{"formula": "PuBiRb2Te4", "sg": "P2/m, no. 10", "xc": "r2SCAN+rVV10", "hole effective mass along the b axis [m_0]": 0.22, "m_h* along c [m_0]": 28}
{"formula": "MnRbBr3", "sg": "P63/mmc, no. 194", "xc": "r2SCAN+U+rVV10", "hole effective mass in the ab plane [m_0]": 1.8, "m_h* along c [m_0]": 17}
{"formula": "C16H20O2P2", "sg": "P21/c, no. 14", "xc": "r2SCAN+rVV10", "hole effective mass along the b axis [m_0]": 3.7, "hole effective mass along a [m_0]": 3.8, "hole effective mass m_h* normal to the (001) plane [m_0]": 44}
{"formula": "Pu3Na4AsS8", "sg": "R-3m, no. 166", "xc": "r²SCAN", "hole effective mass in the ab plane [m_0]": 49}
{"formula": "Ce2AsON", "sg": "P3m1, no. 156", "xc": "r²SCAN", "hole effective mass in the ab plane [m_0]": 1.5, "m_h* along c [m_0]": 6.3}
{"formula": "InGa2PaCl8", "sg": "P2/m", "xc": "r2SCAN+rVV10", "valence-band hole effective mass at an angle of 7° to the reciprocal axis a* [m_0]": 3.8, "hole effective mass along the b axis [m_0]": 5.9, "effective mass of holes at 7° to the c-axis [m_0]": 15}
{"formula": "MnKF3", "sg": "Imma, no. 74", "xc": "r2SCAN+U", "hole effective mass along the b axis [m_0]": 9.7, "hole effective mass along a [m_0]": 12, "m_h* along c [m_0]": 13}
{"formula": "Na3Sr2NpO6", "sg": "C2/m", "xc": "r²SCAN", "hole mass 13° off [10−1] [m_0]": 13, "hole mass 10° off [101] [m_0]": 28}
{"formula": "Cs4OF2", "sg": "Pbam, no. 55", "xc": "r2SCAN+rVV10", "m_h* along c [m_0]": 3.3, "hole effective mass along a [m_0]": 7.1, "hole effective mass along the b axis [m_0]": 22}
{"formula": "Bi4SeS5", "sg": "C2/m, no. 12", "xc": "r2SCAN+rVV10", "hole effective mass along the b axis [m_0]": 0.62, "hole effective mass at 18° from the normal to the ab plane [m_0]": 1.4, "hole effective mass at 18° from the a axis [m_0]": 1.7}
{"formula": "C5H6N4O", "sg": "P21, no. 4", "xc": "r2SCAN+rVV10", "hole effective mass at 3° from the a axis [m_0]": 12, "hole effective mass along the b axis [m_0]": 26}
{"formula": "V3YBa2O11", "sg": "P21/c, no. 14", "xc": "r²SCAN", "hole effective mass along the b axis [m_0]": 4.7, "effective mass of holes at 2° to the c-axis [m_0]": 8.8, "valence-band hole effective mass at an angle of 2° to the reciprocal axis a* [m_0]": 34}